Formula; Symmetry; Functional; Result
ZrSnSe4; Imma, no. 74; GGA-PBE; "unit cell volume 665.7 Å³; number of formula units Z 4"
Lu5NiPb3; P-62m; r²SCAN+rVV10; "conventional cell volume 441.5 Å³; number of formula units Z 2"
Hf2ZnN; P63/mmc; SOGGA; "cell volume 121.0 Å³; number of atoms in the cell 8"
Ag3AsSe4; P-43m, no. 215; r²SCAN; "cell volume V 209.1 Å³; number of atoms in the cell 8; volume per atom 26.13 Å³"
lutetium disilicate; Fd-3m, no. 227; GGA-PBEsol; conventional cell volume (88 atoms) 862.7 Å³
CsRbTlInTe2; Pm, no. 6; r²SCAN; volume of the unit cell (Z = 2) 524.8 Å³
Ca3Zn2Ge4; C2/m; GGA-PBEsol; volume of the conventional unit cell (Z = 2) 371.2 Å³
B3Al2As4Sb; R3m; HSE; unit cell volume (hexagonal axes, Z = 3) 542.2 Å³
CsRbAgP; P2_1/m, no. 11; HSE; "conventional cell volume 270.4 Å³; number of formula units Z 2"
LaYRhPd; Amm2, no. 38; r²SCAN; "unit cell volume 184.2 Å³; number of formula units Z 2"
WMo3STe7; P3m1; rev-vdW-DF2; cell volume (12 atoms) 292.0 Å³
MnCuP; Pnma, no. 62; r²SCAN+rVV10; unit cell volume (12 atoms) 159.2 Å³